{"compound": "rhombohedral CsY4BiTe4", "space_group": "R-3m", "method": "r²SCAN", "volume [Å³ per atom]": 33.7}
{"compound": "HfZrCN", "space_group": "R3m", "method": "r²SCAN", "volume [Å³ per atom]": 12.3}
{"compound": "V4GaGe", "space_group": "P4/mmm", "method": "r²SCAN", "volume [Å³ per atom]": 13.9}
{"compound": "hexagonal BiAuO2", "space_group": "P63/mmc", "method": "r²SCAN", "volume [Å³ per atom]": 18.4}